Calculated properties

DFT-r2SCAN run on Ba3Pd3Zn8 [Immm] finished: interband imaginary permittivity ε″ at 0.5 eV = 80, interband imaginary permittivity ε″ at 0.75 eV = 49, interband imaginary permittivity ε″ at 1 eV = 31, interband imaginary permittivity ε″ at 1.25 eV = 20, interband imaginary permittivity ε″ at 1.5 eV = 20, interband imaginary permittivity ε″ at 2 eV = 11
DFT-r2SCAN run on Sr-Au-Zn compound Sr2Au2Zn [C2/m, no. 12] finished: interband imaginary permittivity ε″ at 0.5 eV = 87, interband imaginary permittivity ε″ at 0.75 eV = 50, interband imaginary permittivity ε″ at 1 eV = 27, interband imaginary permittivity ε″ at 1.25 eV = 24, interband imaginary permittivity ε″ at 1.5 eV = 19, interband imaginary permittivity ε″ at 2 eV = 10